## monoclinic silicon dioxide (SiO₂) in C2/m, no. 12
MACE-MPA-0 (machine-learned potential) results
unit cell volume: 152.4 Å³
number of formula units Z: 6
volume per atom: 8.467 Å³

## BaW2O6(SeO3) in P21
r²SCAN results
unit cell volume (Z = 2): 368.9 Å³
volume per atom: 14.19 Å³

## monoclinic FeV₂S₄ in Pm, no. 6
PET-OMat-S (machine-learned potential) results
unit cell volume (14 atoms): 228.5 Å³

## rhombohedral Ta₂SSe₃ in R3m, no. 160
PBE+D3(BJ) results
unit cell volume (hexagonal axes): 743.3 Å³
number of formula units Z: 6